First-principles data

When SrIrZn₂ (space group R3m) (-3% (0001) biaxial strain) is calculated with HSE12s, the calculated band gap is 0.00 eV.
We ran r2SCAN on RuCd2 (space group P4/mmm) and found that its lowest optical phonon at the zone centre (negative if imaginary) is 67.03 cm⁻¹.
We ran r2SCAN on Ca₈CuGa₂ (space group C2/m) and found that its interband ε2 (3 eV) is 5.4 and its interband ε2 (5 eV) is 3.3.
We ran r²SCAN+rVV10 on glassy Ge₅Se₃₅Si₁₅Te₄₅ (remark: a learned potential made the glass; the alloy has partly unmixed) and found that its mean Born charge (Ge) is 2.39 e, its mean Born charge (Se) is -1.36 e, its mean Born charge (Si) is 2.41 e and its mean Born charge (Te) is 0.00 e.
We ran r²SCAN+rVV10 on a disordered solid solution of Sn₀.₇₃₃Y₀.₂₆₇Te (space group Fm3̄m) (remark: The cell didn't keep the structure that is given, since its atoms moved up to 1.8 Å from their sites and it was strained by 9%, so its values are those of a distorted form) and found that its mixing energy is -4.7 meV/atom, its interaction parameter is -0.048 eV per shared site, its density is 5.92 g/cm³ and its volume above Vegard's law is 9.6 %.
When AgAu₆Al₂ (space group Amm2) is calculated with r2SCAN (remark: metallic, and in good metals electrons carry most of the heat), the bulk over shear modulus is 3.98, the longitudinal sound speed is 3.10 km/s, the transverse sound speed is 1.34 km/s, the mean sound speed is 1.52 km/s, the Debye temperature is 172 K and the minimum lattice thermal conductivity is 0.46 W/(m K).
We ran LDA on Ag₆BiAsO₈ (space group R3) and found that its density of states within about 0.4 eV of the Fermi level is 0.437 states/eV per atom.
We ran r2SCAN on PrGaO₃ (space group Pnma) (temperature: 300 K) and found that its lattice thermal conductivity within one 100 nm grain (a) is 3.6 W/(m K), its lattice thermal conductivity within one 100 nm grain (b) is 3.9 W/(m K) and its lattice thermal conductivity within one 100 nm grain (c) is 4.1 W/(m K).